With r2SCAN, we obtain for Hf7Zr8WO32 (space group I-42m) a density of 8.33 g/cm³, an energy above competing phases of 63 meV/atom and a cohesive energy of 7.54 eV/atom. Calculations on CsCaPdF6 (space group Imma) with r2SCAN yield a magnetic moment of 0.00 μB/atom. Calculations on In2BaSb2 (space group P6_3/mmc) with r2SCAN+rVV10 yield a permittivity at 633 nm (ε1) of 21 and a permittivity at 633 nm (ε2) of 12. Calculations on Zn5PdMg2 (space group I4/mmm) with r2SCAN yield an absorption of a small sphere in water (400 to 700 nm) of 11 μm²/μm³ and an absorption of a small sphere in water (700 to 1350 nm) of 1.9 μm²/μm³.